1. Nb2NiZn3 in P63/mmc: r2SCAN plasma frequency 3.18 eV, rms Fermi velocity 2.88 ×10⁵ m/s, resistivity times mean free path 15.8 ×10⁻¹⁶ Ω m², lowest plasma frequency 3.15 eV, highest plasma frequency 3.23 eV, resistivity times mean free path along best axis 14.1 ×10⁻¹⁶ Ω m²